Calculated properties

formula, space group, functional, Tc with μ* = 0.10 [K], Tc with μ* = 0.16 [K]
intermetallic CaHg2, P6/mmm, r2SCAN meta-GGA, 0.58, 0.16
Zr5SiSb3, P6_3/mcm, PBEsol with spin–orbit coupling, 0.00, 0.00